HSEsol gives O₁₀S₃Sb₂ (C2/c) a unit cell volume of 862.2 Å³ and a number of formula units Z of 4.
DFT-r2SCAN predicts that Al₄Fe₅Ga (P4/mmm) has a unit cell volume (10 atoms) of 127.9 Å³.